Simulation summary

crystal & space group & system & functional & theoretical surface band gap [eV] \\
\hline
LaZnPO & P4/nmm, No. 129 & (101) surface plane, top layer La, then ZnO & r²SCAN & 0.91 \\